DFT (PBEsol) gives Tl3VSe4 in I-43m a cell volume of 449.4 Å³, a number of atoms in the cell of 16 and a volume per atom of 28.09 Å³.

r²SCAN+rVV10 predicts that ZrBi in P6_3/mmc has a cell volume V (4 atoms) of 108.2 Å³.

r²SCAN+rVV10 predicts that Tl2GeSe3 in P-1 has a unit cell volume (12 atoms) of 348.0 Å³.

DFT (PBEsol) predicts that Sr2Fe2BiAsN in Cm has a unit cell volume (Z = 2) of 282.4 Å³ and a volume per atom of 20.17 Å³.

rVV10 gives W2Se3Te in P3m1 a volume of the conventional unit cell of 135.6 Å³ and a number of atoms in the cell of 6.

PBE+U predicts that Ca2Co3Fe2O10 in P1 has a unit cell volume of 198.6 Å³, a number of formula units Z of 1 and a volume per atom of 11.68 Å³.

r²SCAN+rVV10 gives Zr2Se5S in Pm a unit cell volume of 187.5 Å³ and a number of formula units Z of 1.

DFT (PBE) gives rutile FeF2 (remark: doubtful: it relaxed to a cell whose proportions differ from the given one's by over 8%) a conventional cell volume of 75.39 Å³ and a number of atoms in the cell of 6.

r2SCAN meta-GGA gives Pd2Te in I4/mmm a unit cell volume of 107.3 Å³ and a number of atoms in the cell of 6.

DFT (PBEsol) predicts that Cd4Se3Te in Cm has a unit-cell volume of 474.8 Å³ and a number of formula units Z of 2.

DFT (PBEsol) predicts that TiCr2NbO8 in C222 has a unit cell volume (24 atoms) of 271.6 Å³ and a volume per atom of 11.32 Å³.

r2SCAN meta-GGA gives In3P2Sb in P3m1 a unit-cell volume (6 atoms) of 172.5 Å³.